Simulation summary

compound	symmetry	functional	result	measured
Nb$_2$P$_4$O$_{15}$	P$\bar{1}$	r²SCAN shifted to the HSE06 gap	direct-transition absorption onset at α = 1 × 10⁴ cm⁻¹ 5.42 eV; calculated absorption onset relative to the band gap 0.12 eV; direct-transition absorption onset at α = 10 × 10⁴ cm⁻¹ 5.67 eV; α at 589 nm (direct transitions only) 0.00 per μm; ideal solar cell efficiency for a 0.5 μm thick absorber with direct absorption only 0.0 %	-
intermetallic LaYGa	Pnma	r²SCAN	V/N 29.1 A^3/atom	-
Mo(110) on TiO2(101) (rutile structure)	-	r²SCAN+rVV10 with HSE06 band edges	n-type Schottky barrier 0.51 eV	-
barium pyrophosphate (Ba$_2$P$_2$O$_7$)	Amm2	r²SCAN	ρ$_{calc}$ 4.12 g/cm^3	Ba2P2O7 (phase not stated): density = 3.9 g/cm³ (listed as specific gravity)